Sr6Au5Sb [Immm] by r2SCAN meta-GGA -> imaginary dielectric function ε2 (interband only) at 3 eV 5.8, imaginary dielectric function ε2 (interband only) at 5 eV 4.7
La8ZnGa2 [C2/m, No. 12] by r2SCAN meta-GGA -> imaginary dielectric function ε2 (interband only) at 0.5 eV 87, imaginary dielectric function ε2 (interband only) at 0.75 eV 62, imaginary dielectric function ε2 (interband only) at 1 eV 50, imaginary dielectric function ε2 (interband only) at 1.25 eV 41, imaginary dielectric function ε2 (interband only) at 1.5 eV 36, imaginary dielectric function ε2 (interband only) at 2 eV 24
Ir3Se8 [R-3] by r2SCAN meta-GGA (remark: metallic, and in good metals electrons carry most of the heat) -> electronic heat conductivity λe at room temperature by the Wiedemann–Franz–Lorenz law 4.3 W/m-K, B/G 1.53, longitudinal elastic wave velocity (vl) 4.42 km s⁻¹, transverse wave speed cT 2.61 km s⁻¹, average sound speed v_avg 2.89 km s⁻¹, θD 318 K, minimum lattice thermal conductivity 0.73 W/m-K
P21/c La2SiO5(10-1) on Pnma Ca2Si(001) by r2SCAN+rVV10 with HSE06 band edges -> valence band offset ΔEv (positive if lower in Ca2Si) -4.32 eV, conduction band offset ΔEc (positive if lower in Ca2Si) 1.25 eV
SrMg2FeH8 [P-3m1, No. 164] by r2SCAN meta-GGA -> nearest-neighbour Fe–H distance 1.56 Å, nearest-neighbour Mg–H distance 1.90 Å, nearest-neighbour Sr–H distance 2.64 Å
MgAgAs-type ErPtSb by r2SCAN meta-GGA -> average Er Bader charge 1.69 e, average Pt Bader charge -1.48 e, average Sb Bader charge -0.21 e
SnSb [Cmcm, No. 63] by r2SCAN+rVV10 -> unscreened free-electron (Drude) plasma energy 6.98 eV, minimum unscreened plasma energy over polarizations 2.56 eV, energy of the lowest-lying plasmon 14.53 eV, plasmonic quality factor −ε1/ε2 at 633 nm 0.41, solar absorptivity of the opaque material 30 %
4H-SiC–a-Ge0.8Si0.2O2 interface by r2SCAN with hybrid band edges (remark: a learned potential made the glass; this method failed a lab check: barrier for electrons) -> conduction band offset (CBO, Ge0.8Si0.2O2 minus 4H-SiC) 0.602 eV